Calculated properties

Compound; Space group; Functional; Result
Ba4PbBi2SnO12; #146; r2SCAN; "least plasma energy over polarisations 1.45 eV; ratio of the second-greatest to the greatest of the three principal plasma energies 1; share of sunlight that a flat surface absorbs 77 %; transmittance of daylight through a film 200 nm thick 8 %; plasmonic quality −ε1/ε2 at 555 nm 0.00; reflectance at 555 nm 13 %"
K4Ba3Bi7O21; #123; r2SCAN+rVV10; "least plasma energy over polarisations 3.30 eV; ratio of the second-greatest to the greatest of the three principal plasma energies 1; share of sunlight that a flat surface absorbs 62 %; transmittance of daylight through a film 200 nm thick 8 %; plasmonic quality −ε1/ε2 at 555 nm 0.00; reflectance at 555 nm 11 %"
Sr2Hg2Nb3O10; #139; r2SCAN+rVV10; "least plasma energy over polarisations 0.08 eV; ratio of the second-greatest to the greatest of the three principal plasma energies 1; share of sunlight that a flat surface absorbs 68 %; transmittance of daylight through a film 10 nm thick 88 %; plasmonic quality −ε1/ε2 at 633 nm 0.00; reflectance at 633 nm 10 %"